Simulation summary

| formula | space group | theory | ε′(633 nm) | imaginary dielectric function ε2(633 nm) |
|---|---|---|---|---|
| barium gold tin silicide BaAu2SnSi | No. 129 | DFT-r2SCAN | -1.8 | 13 |
| Pt-Cu-In compound PtCuIn | No. 129 | DFT-r2SCAN | -13 | 9.4 |
| Ag-Zn-In compound Ag3Zn3In | No. 176 | DFT-r2SCAN | -11 | 21 |
| yttrium platinum silicide Y2PtSi | No. 38 | DFT-r2SCAN | -0.06 | 21 |
| hafnium sulfide Hf2S | No. 194 | DFT-r2SCAN | 6.7 | 22 |
| Cu-Au-Al compound Cu5Au5Al2 | No. 12 | DFT-r2SCAN | -12 | 5.7 |
| tantalum molybdenum boride TaMo2B2 | No. 127 | DFT-r2SCAN | 3.1 | 20 |
| Ca-Ag-Al compound CaAg3Al2 | No. 65 | DFT-r2SCAN | -5.3 | 11 |